First-principles data

r²SCAN predicts that orthorhombic Ba-Cu-In compound BaCu2In5 (Immm) has a hyperbolic window width of 0.00 eV and an average interband contribution to Im(ε) in the 800–2500 nm range of 48.
r²SCAN gives BaCaCu10 (Pmmm) a hyperbolic window width of 0.00 eV and an average interband contribution to Im(ε) in the 800–2500 nm range of 38.
r²SCAN gives monoclinic Y-Pd-Al compound Y2Pd2Al3 (C2/m) a hyperbolic window width of 0.00 eV and an average interband contribution to Im(ε) in the 800–2500 nm range of 40.
r²SCAN predicts that tetragonal Sr-Y-Au compound SrY4Au5 (P4/mmm) has a hyperbolic window width of 0.00 eV and an average interband contribution to Im(ε) in the 800–2500 nm range of 31.
r²SCAN gives orthorhombic Y-Cu-Ga compound YCuGa2 (Cmmm) a hyperbolic window width of 0.00 eV and an average interband contribution to Im(ε) in the 800–2500 nm range of 22.
r²SCAN gives orthorhombic Ni-Cu-Al compound Ni3CuAl2 (Cmmm) a hyperbolic window width of 0.00 eV and an average interband contribution to Im(ε) in the 800–2500 nm range of 39.
r²SCAN predicts that VMo8 (I4/mmm) has a hyperbolic window width of 0.00 eV and an average interband contribution to Im(ε) in the 800–2500 nm range of 25.
r²SCAN gives RbPdH3 (P63/mmc) a hyperbolic window width of 2.81 eV and an average interband contribution to Im(ε) in the 800–2500 nm range of 0.30.
r²SCAN predicts that Mg5Pd (P4/mmm) has a hyperbolic window width of 0.00 eV and an average interband contribution to Im(ε) in the 800–2500 nm range of 53.
r²SCAN predicts that tetragonal SrCu2InS4 (strontium copper indium sulfide) (I-42m) has a hyperbolic window width of 0.28 eV and an average interband contribution to Im(ε) in the 800–2500 nm range of 1.5.
r²SCAN gives tetragonal Sr-Sc-Pt compound SrSc2Pt3 (P4/mmm) a hyperbolic window width of 0.00 eV and an average interband contribution to Im(ε) in the 800–2500 nm range of 21.
r2SCAN+rVV10 predicts that orthorhombic YTe3 (yttrium telluride) (Cmcm) has a hyperbolic window width of 1.92 eV and an average interband contribution to Im(ε) in the 800–2500 nm range of 17.
r²SCAN gives monoclinic La-Pt-Ag compound La2PtAg (P2_1/m) a hyperbolic window width of 0.00 eV and an average interband contribution to Im(ε) in the 800–2500 nm range of 32.
r²SCAN gives hexagonal YFe3Si2 (yttrium iron silicide) (P6_3/mmc) a hyperbolic window width of 0.00 eV and an average interband contribution to Im(ε) in the 800–2500 nm range of 32.
r²SCAN predicts that trigonal Ir-Cu-Sn compound IrCuSn2 (P-3m1) has a hyperbolic window width of 0.00 eV and an average interband contribution to Im(ε) in the 800–2500 nm range of 23.
r²SCAN gives rhombohedral Sc-Mg-In compound ScMg3In (R3m) a hyperbolic window width of 0.00 eV and an average interband contribution to Im(ε) in the 800–2500 nm range of 45.
r²SCAN predicts that rhombohedral MgB (magnesium boride) (R-3m) has a hyperbolic window width of 0.78 eV and an average interband contribution to Im(ε) in the 800–2500 nm range of 31.
r²SCAN predicts that tetragonal Rh5Zn4Si (rhodium zinc silicide) (P4/mmm) has a hyperbolic window width of 0.00 eV and an average interband contribution to Im(ε) in the 800–2500 nm range of 28.
r²SCAN gives tetragonal Y-Au-Zn-In compound Y2Au4ZnIn (P4/mmm) a hyperbolic window width of 0.00 eV and an average interband contribution to Im(ε) in the 800–2500 nm range of 39.
r2SCAN+rVV10 gives rhombohedral PtIrTe3 (platinum iridium telluride) (R-3m) a hyperbolic window width of 0.00 eV and an average interband contribution to Im(ε) in the 800–2500 nm range of 28.
r2SCAN+rVV10 gives LaSn2S4 (Cmcm) a hyperbolic window width of 0.07 eV and an average interband contribution to Im(ε) in the 800–2500 nm range of 3.9.
r²SCAN predicts that orthorhombic Ti-Nb-Ga-Al compound TiNbGaAl (Pmmm) has a hyperbolic window width of 0.00 eV and an average interband contribution to Im(ε) in the 800–2500 nm range of 35.
r²SCAN gives Pt2Cu2ZnGa2 (C2/m) a hyperbolic window width of 0.00 eV and an average interband contribution to Im(ε) in the 800–2500 nm range of 35.
r²SCAN gives hexagonal Ca-Rh-Sn compound CaRh3Sn2 (P6mm) a hyperbolic window width of 0.00 eV and an average interband contribution to Im(ε) in the 800–2500 nm range of 18.
r²SCAN predicts that LaPt2In3 (P6/mmm) has a hyperbolic window width of 0.00 eV and an average interband contribution to Im(ε) in the 800–2500 nm range of 17.
r²SCAN predicts that orthorhombic V-W compound V3W13 (Amm2) has a hyperbolic window width of 0.00 eV and an average interband contribution to Im(ε) in the 800–2500 nm range of 31.
r²SCAN gives orthorhombic Pt-Cu-Al compound PtCu5Al6 (Immm) a hyperbolic window width of 0.00 eV and an average interband contribution to Im(ε) in the 800–2500 nm range of 46.
r²SCAN gives tetragonal Ca-Mg-Ag compound CaMg2Ag3 (P4/mmm) a hyperbolic window width of 0.00 eV and an average interband contribution to Im(ε) in the 800–2500 nm range of 34.
r²SCAN predicts that orthorhombic Y-Pd-Cu-Al compound Y2PdCuAl4 (Amm2) has a hyperbolic window width of 0.00 eV and an average interband contribution to Im(ε) in the 800–2500 nm range of 29.
r²SCAN gives tetragonal Ag-Zn compound AgZn8 (I4/mmm) a hyperbolic window width of 0.00 eV and an average interband contribution to Im(ε) in the 800–2500 nm range of 61.
r²SCAN gives CuAuGa2 (Imm2) a hyperbolic window width of 0.00 eV and an average interband contribution to Im(ε) in the 800–2500 nm range of 38.
r²SCAN predicts that hexagonal Ni-Cu-Zn compound Ni6CuZn (P-6m2) has a hyperbolic window width of 0.00 eV and an average interband contribution to Im(ε) in the 800–2500 nm range of 48.